First-principles data

compound & symmetry & method & result \\
\hline
Zr$_{4}$WZn$_{3}$ & P4/mmm & r²SCAN & mean Bader charge on zirconium atoms 1.15 e; mean Bader charge on tungsten atoms -1.43 e; mean Bader charge on zinc atoms -1.05 e \\
ZnPd$_{2}$PtO$_{6}$ & Cmmm & r²SCAN & mean Bader charge on zinc atoms 1.38 e; mean Bader charge on palladium atoms 1.45 e; mean Bader charge on platinum atoms 1.11 e; mean Bader charge on oxygen atoms -0.90 e \\
LaCrF$_{7}$ & P2$_{1}$/c & r2SCAN+U & mean Bader charge on lanthanum atoms 2.44 e; mean Bader charge on chromium atoms 2.36 e; mean Bader charge on fluorine atoms -0.69 e \\
Li$_{3}$CuNp$_{2}$Se$_{6}$ & C2/m & r²SCAN & mean Bader charge on lithium atoms 0.91 e; mean Bader charge on copper atoms 0.55 e; mean Bader charge on neptunium atoms 1.89 e; mean Bader charge on selenium atoms -1.18 e \\
TiIrAu & C2/m & r²SCAN & mean Bader charge on titanium atoms 1.57 e; mean Bader charge on iridium atoms -0.86 e; mean Bader charge on gold atoms -0.72 e \\
Sc$_{3}$RhInAl$_{2}$Ge$_{2}$ & Amm2 & r²SCAN & mean Bader charge on scandium atoms 1.52 e; mean Bader charge on rhodium atoms -3.04 e; mean Bader charge on indium atoms -0.19 e; mean Bader charge on aluminum atoms 1.47 e; mean Bader charge on germanium atoms -2.13 e \\
Nb2RuAl3 & P63/mmc & r²SCAN & mean Bader charge on niobium atoms 0.60 e; mean Bader charge on ruthenium atoms -3.81 e; mean Bader charge on aluminum atoms 0.87 e \\
InTiSnCl$_{6}$ & C2 & r2SCAN+U+rVV10 & mean Bader charge on indium atoms 0.85 e; mean Bader charge on titanium atoms 1.91 e; mean Bader charge on tin atoms 1.34 e; mean Bader charge on chlorine atoms -0.68 e \\
eta-Mo3Fe3N & Fd-3m & r²SCAN & mean Bader charge on molybdenum atoms 0.62 e; mean Bader charge on iron atoms -0.09 e; mean Bader charge on nitrogen atoms -1.57 e \\
RbSr$_{2}$AtO$_{6}$ & R$\bar{3}$ & r²SCAN & mean Bader charge on rubidium atoms 0.85 e; mean Bader charge on strontium atoms 1.65 e; mean Bader charge on astatine atoms 3.31 e; mean Bader charge on oxygen atoms -1.24 e \\
Y$_{4}$MgZn$_{2}$Ga & R$\bar{3}$m & r²SCAN & mean Bader charge on yttrium atoms 1.39 e; mean Bader charge on magnesium atoms 0.49 e; mean Bader charge on zinc atoms -2.02 e; mean Bader charge on gallium atoms -2.00 e \\
lanthanum chloromolybdate & C2/m & r²SCAN & mean Bader charge on lanthanum atoms 2.27 e; mean Bader charge on molybdenum atoms 2.75 e; mean Bader charge on oxygen atoms -1.07 e; mean Bader charge on chlorine atoms -0.74 e \\